formula, symmetry, case, lab value, theory, remark, computed band gap [eV]
V12IrSn3, Pmmm, -, -, r2SCAN, -, 0.00
Ag4(SeO4)I2, "Pna2_1, orthorhombic", -, -, HSE06, -, 2.11
(100) Ru2CuAl6 surface, "C2/m, monoclinic", 12.5 Å thick, -, r2SCAN, -, 0.00
HfPt2Se3Te3, "P3m1, trigonal", -, -, HSE12+SOC, -, 0.00
rock-salt AgCl, Fm-3m, -, "band gap 3.2 eV (rock-salt, 300 K, indirect)", HSE06, -, 2.41
MgAl2SiO6, "Pnma, orthorhombic", -, -, r2SCAN, -, 5.91
ScCoRuSi, "F-43m, cubic", -, -, HSE06, -, 0.15
WN, Pnma, -, -, HISS, -, 0.00
Cs2HgBr, "Cmcm, orthorhombic", -, -, HISS, -, 0.00
Rh2MnPb, "Fm-3m, cubic", -, -, r2SCAN, -, 0.00
OsCl2F3, "P-1, triclinic", -, -, r2SCAN+rVV10, -, 1.43
MgZn4S3Te2, "Imm2, orthorhombic", -, -, PBEsol, -, 0.92
Ca2PdH4, "I4/mmm, tetragonal", start: HSE06, -, GW (G₀W₀@HSE06), -, 0.00
Zr6PdGa, Pm-3, -, -, TM, -, 0.00
In4PSb3, "R3m, rhombohedral", -, -, PBEsol, -, 0.00
La2NiRhGe6, "Amm2, orthorhombic", -, -, LAK, -, 0.00
BaLa2TiN4, "Cmcm, orthorhombic", -, -, HSE06, -, 2.02
SrPd2AsP3, "Imm2, orthorhombic", under biaxial strain of -0.8% in the (010) plane, -, LDA, -, 0.00
Ag2LiSbTe4, "I-42m, tetragonal", -, -, HSE06, -, 0.67
Al5PSb4, "R3m, rhombohedral", -, -, HSE03, -, 0.76
V6Cr4MoIn, Immm, -, -, HSE12s, -, 0.00
Rb2Li2BaF7, "I4/mmm, tetragonal", -, -, HSE06, -, 0.00
CsTmCdTe3, "Cmcm, orthorhombic", -, band gap 2.01 eV (orthorhombic), HSE06, 4f levels left out, 2.20
Rb7N12Cl, "R-3, rhombohedral", -, -, HSE06, -, 1.15
CuAlSSe, "I2_12_12_1, orthorhombic", under biaxial strain of +3% in the (010) plane, -, MGGAC, -, 2.19
BaAsS3, "P2_1/c, monoclinic", -, -, HSE06, -, 3.26
PF3, "Pa-3, cubic", -, -, HSE06+D3, -, 7.33
SrSiAs2, "C2/c, monoclinic", -, -, HSE06, -, 1.43
Rb2V3MoF12, "R-3m, rhombohedral", -, -, HSE06, -, 0.00
Zn2TaMoO6, P21/m, -, -, HSE06, -, 2.56
In3AlO6, "P-6m2, hexagonal", under uniaxial strain of -0.8% in the [11-20] direction, -, HSE06, -, 2.79
As4S3, "P2_13, cubic", -, -, r2SCAN+rVV10, -, 2.62